Within r2SCAN+rVV10 shifted to the HSE06 gap, CsKMgCl4 (space group P21/m) is found to have a refractive index n along [010] at λ = 589 nm of 1.61, a refractive index nearly perpendicular to (100) at a wavelength of 589 nm of 1.62 and a RI at 589 nm (8° from the c axis) of 1.62.